compound, space group, functional, result
Ag3O12Pd4Y, "Im-3, No. 204", r²SCAN, volume of the unit cell 452.8 Å³; number of atoms in the cell 40; volume per atom 11.32 Å³
CrSbZr, "Pnma, No. 62", GGA-PBEsol, conventional cell volume (Z = 4) 224.6 Å³